Calculated properties

Q: What does r²SCAN give for ScFeNiSi2 [I-4m2]?
A: The net magnetic moment is 0.00 μB per atom.

Q: What does GGA-PBEsol give for rubidium cobalt fluoride (Rb2CoF4) [I4/mmm] (ε = +2% along [110], all other strain components zero)?
A: The net magnetic moment is 0.43 μB per atom.

Q: What does HSE06 give for Mg2Mn2S3Se [Cm] (uniaxial [001] strain of +3%)?
A: The net magnetic moment is 0.00 μB per atom.

Q: What does LDA give for the La-Ag compound LaAg5 [P6/mmm]?
A: The net magnetic moment is 0.00 μB per atom.

Q: What does HISS give for Na2CoSnO4 [P2/m]?
A: The net magnetic moment is 0.38 μB per atom.

Task: estimate the r²SCAN result for CaTi3N4 [R-3m].
Answer: net magnetic moment 0.00 μB per atom

Q: What does rVV10 give for tetrahedrite Cu12Sb4S13?
A: The net magnetic moment is 0.00 μB per atom.

Task: estimate the r2SCAN+U+rVV10 result for rubidium silver iron bromide (Rb2AgFeBr6) [Fm-3m].
Answer: net magnetic moment 0.00 μB per atom

Task: estimate the r2SCAN+rVV10 result for CeSbS [P4/nmm].
Answer: net magnetic moment 0.00 μB per atom

Task: estimate the r²SCAN result for Zn2SnSiN4 [Pc].
Answer: net magnetic moment 0.00 μB per atom

Task: estimate the LDA result for CaCu3Ge4O12 [Im-3].
Answer: net magnetic moment 0.15 μB per atom

Task: estimate the r2SCAN+rVV10 result for potassium sodium neptunium selenide (K2NaNpSe4) [P2/m].
Answer: net magnetic moment 0.00 μB per atom